Calculated properties

HSE06 hybrid DFT run on CuZn2P2O8 in P-1, triclinic, -3.6% (100) biaxial strain finished: magnetic moment = 0.08 μ_B/atom
PBEsol+DMFT at 600 K with a fixed double counting run on Nb8Mn12Be3Al in P2/m, double counting: fixed, bands: pbesol, kelvin: 600 finished: percentage of magnetic-ion-derived states at the poorer edge of the DMFT gap E_g, reported as 0 if E_g is zero or set by a wide band = 0.00 %
HSE06 hybrid DFT run on In2Al6AsPSb6 in Cm, monoclinic, biaxially strained by -4.5% in the (001) plane, cell otherwise fixed (remark: doubtful: two programs disagree under PBEsol) finished: strain-induced change in total energy = 55.61 meV atom⁻¹
r2SCAN meta-GGA run on Sc3Ni7Al2 in R-3m, rhombohedral finished: EFG tensor eigenvalue V_zz for Al = -2.35 ×10²¹ V/m², asymmetry parameter η of the Al EFG tensor = 0.00, modulus of the aluminum nuclear quadrupole coupling e²Qq/h = 8.32 MHz, maximum aluminum nuclear quadrupole resonance (NQR) frequency = 2.50 MHz
r2SCAN+rVV10 run on ordered Ga0.8Al0.2Sb in R3m, rhombohedral, 121Sb Mössbauer parameters finished: average isomer shift relative to InSb = 0.88 mm/s
HSE06 hybrid DFT run on wolframite-type MnMoO4 in P2/c, monoclinic finished: computed minimum direct band gap = 2.36 eV
r2SCAN with HSE06 band edges run on CuAu-ordered Ga2AsP in P-4m2, Ce on Ga's site finished: photoluminescence linewidth at 300 K for recombination of a conduction-band electron with the defect in charge state +1 = 0.24 eV
r2SCAN meta-GGA run on YbPo in Fm-3m, cubic finished: magnetic moment = 0.00 μ_B/atom
r2SCAN meta-GGA run on BaVS3 in Cc, monoclinic finished: effective DOS N_v (T = 300 K) = 1.9e+20 per cm³, energy offset ΔE to the next same-spin valence band = 0.00 eV, absolute energy difference between the majority- and minority-spin VBMs = 0.76 eV
r2SCAN meta-GGA run on Ba4CoFeN4 in P-1, triclinic finished: max. atomic moment = 1.61 Bohr magnetons, volume magnetization μ_0M = 0.00 T, energy gain of the FM state over the most stable alternative spin configuration = -25 meV per magnetic atom
r2SCAN+D4 run on PrO(NO3) in Pcca finished: ΔE_f = -1.81 eV per atom
GGA-PBEsol run on B5Al2P4As3 in R3m (remark: without LO-TO splitting) finished: highest Γ-point phonon frequency = 763 cm⁻¹
r2SCAN meta-GGA run on TlV3O8 in P21/m finished: highest phonon frequency ω_max = 1058 cm⁻¹, maximum longitudinal phonon frequency at the Gamma point = 1058 cm⁻¹, average phonon frequency ⟨ω⟩ = 390 cm⁻¹, first-moment Debye temperature = 748 K, maximum phonon gap = 159 cm⁻¹, vibrational energy at 0 K = 72.5 meV atom⁻¹
r2SCAN meta-GGA run on amorphous Co0.57P0.25Ta0.18 (remark: a learned potential made the glass; this method failed its lab check) finished: phonon contribution to the thermal conductivity at 300 K = 0.58 W/(m K)
rev-vdW-DF2 run on VPtS4 in P2/m, monoclinic, lattice parameters set to NbPtS4 values finished: computed energy band gap = 0.00 eV
r2SCAN meta-GGA run on TcTe2O6 in I4cm finished: compression modulus = 52 GPa
r2SCAN meta-GGA run on HfSc2Au in P4/mmm finished: crystallographic density D_x = 9.058 g/cm3, mean nearest-neighbour distance = 3.005 Å, a-axis length = 3.225 Å, c lattice constant = 8.205 Å, average nearest-neighbor distance around Au (CN = 12) = 3.035 Å
CHGNet 0.3.0 (machine-learned potential) run on Ti4WCu3 in P4/mmm, tetragonal, -1.5% (100) biaxial strain finished: volume per atom = 14.8 A^3/atom
r2SCAN+rVV10 run on Ba2SmInSe5 in Cmc21 finished: distance between the nearest indium and selenium atoms = 2.53 Å, distance between the nearest samarium and selenium atoms = 2.80 Å, distance between the nearest barium and selenium atoms = 3.27 Å
r2SCAN+rVV10 with HSE06 band edges run on B(01-12) (R-3m) with a GaN(10-10) (P63mc) overlayer finished: hole barrier from GaN into B = -1.80 eV, electron barrier from B into GaN = -0.66 eV
r2SCAN meta-GGA run on rutile VO2, under uniaxial strain of +1.5% in the [110] direction, other dimensions fixed finished: computed energy band gap = 0.00 eV [expt.: unstrained VO2 (P21/c): band gap 0.7 eV (300 K)]
r2SCAN+rVV10 run on C11H10N2O4 in P-1 finished: electron effective mass m_n* (density of states) = 5.0 m0, effective density of states at the conduction band edge at 300 K = 2.8e+20 per cm³, energy separation between the two lowest conduction bands = 0.01 eV, effective mass of holes = 6.2 m0, hole density-of-states effective mass = 5.1 m0, effective DOS N_v (T = 300 K) = 2.9e+20 per cm³
r2SCAN with HSE06 band edges run on ZnWO4 in P2/c, monoclinic, zinc on the tungsten site finished: number of unpaired electrons in the +3 charge state = 1, number of unpaired electrons in the +1 charge state = 1, number of unpaired electrons in the -1 charge state = 1, number of unpaired electrons in the -2 charge state = 2
r2SCAN meta-GGA run on Ba3Ag4In2 in C2/m, monoclinic finished: interband ε_2 at 0.5 eV = 72, interband ε_2 at 0.75 eV = 47, interband ε_2 at 1 eV = 32, interband ε_2 at 1.25 eV = 26, interband ε_2 at 1.5 eV = 17, interband ε_2 at 2 eV = 11
r2SCAN+U run on CaFe3O(PO4)3 in P21/m, monoclinic, neutral phosphorus vacancy defect, 2e site (0.68, 0.25, 0.11), under P-rich conditions finished: defect formation energy (no ionic relaxation) = 15.95 eV, change in total magnetic moment = -1 Bohr magnetons
r2SCAN+rVV10 run on SrAg2SnSe3S in P1, triclinic finished: energy above hull (E_hull) = 19 meV atom⁻¹, E_coh = 3.69 eV per atom, crystallographic density D_x = 5.58 g/cm3, formation energy per atom including spin-orbit coupling = -0.816 eV per atom
r2SCAN with HSE06 band edges run on AlN(000-1) contacted by Y5Sn3 (remark: this method failed its lab check) finished: Schottky barrier to the conduction band = 2.43 eV, Schottky barrier to the valence band = 3.18 eV
r2SCAN meta-GGA run on SrCrPu2N4 in Cmcm, orthorhombic finished: distance between the nearest chromium and nitrogen atoms = 1.85 Å, distance between the nearest plutonium and nitrogen atoms = 2.31 Å, distance between the nearest strontium and nitrogen atoms = 2.82 Å
r2SCAN meta-GGA run on ScHfNb in P4/nmm, tetragonal finished: elastic stiffness C11 = 168 GPa, elastic stiffness C12 = 47.4 GPa, elastic stiffness C13 = 71.2 GPa, elastic stiffness C33 = 113 GPa, elastic stiffness C44 = 42.2 GPa, elastic stiffness C66 = 44.5 GPa
r2SCAN meta-GGA run on Ta4VMo, (110)-oriented film, ≈9 Å thick, V → Nb substitution at the outermost V sites finished: DOS within ~0.2 eV of E_F = 1.015 states/eV per atom
PET-OMAD-S+D3(BJ) (machine-learned potential) run on TeSeO6 in R-3, +1.2% uniaxial strain along [0001] finished: volume per atom = 10.6 A^3/atom
r2SCAN meta-GGA run on Rh2ZrIn in I4/mmm, tetragonal finished: a-axis plasma energy = 1.9 eV, c-axis plasma frequency = 7.4 eV